First-principles data

hexagonal tungsten silicide in P6_222, No. 180, Ti substitutional on Si, substitution level 1/18 | r2SCAN meta-GGA | substitution energy 0.14 eV
wurtzite zinc monoxide, F substitutional on O neighboring a N substitutional on O | HSE06 hybrid DFT | binding energy (positive if they attract) (F_O(+1) + N_O(0) → F_O–N_O(+1)) 0.11 eV | binding energy (positive if they attract) (F_O(+1) + N_O(-1) → F_O–N_O(0)) 0.55 eV
Y3AgAu2In3 in P-62m, (0001) surface, ending in Y3Ag over Au2In3 | r2SCAN meta-GGA | work function 3.26 eV
RbBa2VF8 in P2/m, No. 10 | HSE06 hybrid DFT | calculated least direct gap 3.70 eV
ordered CdTe0.5S0.5 in P3m1, No. 156 | r²SCAN+rVV10 and r²SCAN | largest shear thickness coupling k2 3.1 % | largest clamped film e31f 0.30 C/m² | largest harvesting figure 0.99 GPa
AlSiO3 in P-31m, No. 162 | diffusion Monte Carlo on cohesion (with LDA's fixed nodes) | cohesive energy by diffusion Monte Carlo 6.32 eV per atom
NiRh3Ga2 in P-3m1, No. 164 | r2SCAN meta-GGA | site moments (Ni) 1.06 μB
Sr2Au5Al in I4mm, No. 107 | r2SCAN meta-GGA | volume 24.9 Å³/atom